Compound & Space group & System & Theory & Remark & CBM effective mass [m_e] \\
\hline
PtIn6Ga2O8 & Fm-3m & - & DFT (r2SCAN) & - & 0.14 \\
Y2ScAlN4 & Cmmm & - & LMBJ & - & 0.37 \\
Cs4Pr3BiS8 & R-3m & - & r2SCAN+rVV10 & - & 0.60 \\
CdCoPuO6 & P-31c & - & r2SCAN+U & - & 14.00 \\
CaMg14ZnO16 & Pmmm & - & DFT (r2SCAN) & - & 0.37 \\
NiMn2TiO6 & R3 & - & hybrid DFT (HSE06) & doubtful & 4.79 \\
Mg6S2Se3Te & Pm & - & DFT (LDA) & - & 0.19 \\
Ba2Mg2Sb3 & C2/m & - & r2SCAN+rVV10 & - & 0.52 \\
CuAgAl2S2Se2 & P1 & - & DFT-PBEsol & - & 0.16 \\
Rb2NaSbCl6 & Fm-3m & - & r2SCAN+rVV10 & - & 0.62 \\
Sr3CaN2I2 & Cm & - & r2SCAN+rVV10 & - & 0.53 \\
Na2InGaBr4 & P2/m & - & r2SCAN+rVV10 & - & 0.60 \\
MgBe4SSe4 & R3m & +3% isotropic strain within the (10-10) plane & EV93 & - & 0.44 \\
Rb4Ta3NbO12 & Im-3m & - & DFT-PBEsol & - & 0.39 \\
ScIn3AlN5 & R3m & - & BLYP & - & 0.15 \\
SrCaMo2O8 & I-4 & 1 + 1 superlattice & MS-PBEl & - & 2.79 \\
Mg3O(OH)4 & P-3m1 & - & r2SCAN+rVV10 & - & 0.47 \\
Li3CuI4 & Amm2 & - & vdW-DF3-opt1 & - & 0.27 \\
C18H20Au2N8 & P-1 & - & r2SCAN+rVV10 & - & 4.10 \\
Ba2CaO2I2 & I4/mmm & - & r2SCAN+rVV10 & - & 0.57 \\
Cs2Rb2OAt2 & I4/mmm & - & r2SCAN+D3(BJ) & - & 0.31 \\
MnTaWO6 & P4_2nm & - & r2SCAN+U & - & 2.80 \\
MgCdZnSe2S & C2 & - & optB88-vdW & - & 0.14 \\
LiCoS2 & P-3m1 & - & DFT (r2SCAN) & - & 0.85 \\